Calculated properties

r2SCAN+SOC run on NaCuGa2Se4 (I-4) finished: spin-orbit split-off energy = 0.13 eV, energy separation of the spin-split valence bands = 19 meV, VB spin-splitting coefficient α = 0.21 eV Å, spin splitting of the conduction band = 0.00 meV, spin-splitting coefficient αCB = 0.07 eV Å
r2SCAN+SOC run on Cs3CaMg2Cl9 (P-3m1) finished: spin-orbit split-off energy = 0.065 eV, energy separation of the spin-split valence bands = 0.00 meV, VB spin-splitting coefficient α = 0.00 eV Å, spin splitting of the conduction band = 0.00 meV, spin-splitting coefficient αCB = 0.00 eV Å